Computed values

## CsRbAl2F8 [R-3]
r2SCAN results
absolute value of the nuclear quadrupole coupling constant of rubidium: 1.32 MHz
highest zero-field quadrupole resonance frequency of the Rb nuclei: 0.662 MHz
electric field gradient (EFG) Vzz at aluminum nuclei: 0.23 ×10²¹ V/m²
asymmetry parameter η of the Al EFG tensor: 0.00
absolute value of the nuclear quadrupole coupling constant of aluminum: 0.831 MHz
highest zero-field quadrupole resonance frequency of the Al nuclei: 0.249 MHz

## Mg1 Pd1 Pt1 [No. 194]
r2SCAN results
absolute value of the nuclear quadrupole coupling constant of palladium: 82.5 MHz
highest zero-field quadrupole resonance frequency of the Pd nuclei: 24.7 MHz

## Ge1 Rb1 Se4 Sm1 [No. 19]
r2SCAN+rVV10 results
absolute value of the nuclear quadrupole coupling constant of germanium: 10.4 MHz
highest zero-field quadrupole resonance frequency of the Ge nuclei: 1.63 MHz

## Ga1 N1 O1 Sn1 [No. 29]
r2SCAN+rVV10 results
absolute value of the nuclear quadrupole coupling constant of nitrogen: 0.548 MHz
highest zero-field quadrupole resonance frequency of the N nuclei: 0.441 MHz

## Mg3 Pd2 Pt1 Sc3 [No. 189]
r2SCAN results
absolute value of the nuclear quadrupole coupling constant of magnesium: 3.53 MHz
highest zero-field quadrupole resonance frequency of the Mg nuclei: 1.05 MHz
electric field gradient (EFG) Vzz at palladium nuclei: 1.47 ×10²¹ V/m²
asymmetry parameter η of the Pd EFG tensor: 0.00
absolute value of the nuclear quadrupole coupling constant of palladium: 23.4 MHz
highest zero-field quadrupole resonance frequency of the Pd nuclei: 7.03 MHz

## B2 Nb1 Ta2 [No. 127]
r2SCAN results
absolute value of the nuclear quadrupole coupling constant of niobium: 12.9 MHz
highest zero-field quadrupole resonance frequency of the Nb nuclei: 2.16 MHz
electric field gradient (EFG) Vzz at boron nuclei: -0.24 ×10²¹ V/m²
asymmetry parameter η of the B EFG tensor: 0.20
absolute value of the nuclear quadrupole coupling constant of boron: 0.233 MHz
highest zero-field quadrupole resonance frequency of the B nuclei: 0.117 MHz

## Br8 O1 Re2 [No. 2]
r2SCAN+rVV10 results
absolute value of the nuclear quadrupole coupling constant of oxygen: 1.91 MHz
highest zero-field quadrupole resonance frequency of the O nuclei: 0.561 MHz

## Cs3SbSeS3 [R3c]
r2SCAN+rVV10 results
absolute value of the nuclear quadrupole coupling constant of antimony: 35.6 MHz
highest zero-field quadrupole resonance frequency of the Sb nuclei: 10.7 MHz
electric field gradient (EFG) Vzz at selenium nuclei: 48.3 ×10²¹ V/m²
asymmetry parameter η of the Se EFG tensor: 0.00
electric field gradient (EFG) Vzz at sulfur nuclei: 19.4 ×10²¹ V/m²
asymmetry parameter η of the S EFG tensor: 0.03